formula; symmetry; theory; result
Zn2SSe; P3m1; PET-OMat-S (machine-learned potential); unit-cell volume (4 atoms) 87.60 Å³
InGa2P3; Imm2; PET-OMAD-S (machine-learned potential); unit cell volume (12 atoms) 261.1 Å³
Y2MoO5; Pnma, No. 62; HSE06; volume of the unit cell (Z = 4) 358.7 Å³
MgIr2In; Fm-3m, No. 225; r2SCAN; "unit cell volume 251.7 Å³; number of formula units Z 4"